ReErSi in Cmcm; r2SCAN; conventional cell volume (Z = 4): 217.3 Å³
WCaBa2O6 in I4/m; r2SCAN; unit-cell volume: 298.3 Å³; number of atoms in the cell: 20; volume per atom: 14.92 Å³
SnMoHfS6 in Cm; rev-vdW-DF2; volume of the conventional unit cell (Z = 2): 378.1 Å³
Tl3AlNi6Y2 in C2/m; PET-OMat-S (machine-learned potential); conventional cell volume: 416.5 Å³; number of formula units Z: 2
LiKO in Cmce; r2SCAN+rVV10; unit cell volume (24 atoms): 341.8 Å³
Al3CuNi2 in Cmmm; HSE06; cell volume (Z = 2): 146.3 Å³; volume per atom: 12.19 Å³
L10 PtZn in P4/mmm; r2SCAN; unit cell volume (Z = 1): 28.30 Å³
SiOS in R-3; r2SCAN; unit cell volume (hexagonal axes, 54 atoms): 1155 Å³
MgB4O7 in P6122; r2SCAN+rVV10; volume of the unit cell: 547.9 Å³; number of formula units Z: 6; volume per atom: 7.610 Å³
LaAlO3 in C2/m; SevenNet-l3i5 (machine-learned potential); unit cell volume: 288.9 Å³; number of formula units Z: 4
In2Te5 in I4/m; SevenNet-l3i5 (machine-learned potential); unit cell volume (14 atoms): 525.7 Å³
HfO2 in Pbca; PBE; unit cell volume (Z = 8): 280.1 Å³; volume per atom: 11.67 Å³
Al2GaAs2Sb in P3m1; LDA; unit cell volume: 146.5 Å³; number of formula units Z: 1; volume per atom: 24.42 Å³
Al2ZnO4 spinel; LDA; unit cell volume: 514.5 Å³; number of formula units Z: 8
Ti6N in P-31m; PET-OMat-S (machine-learned potential); unit cell volume (7 atoms): 108.3 Å³
VTlCsF6 in Imma; PBE+U; unit cell volume: 739.8 Å³; number of atoms in the cell: 36; volume per atom: 20.55 Å³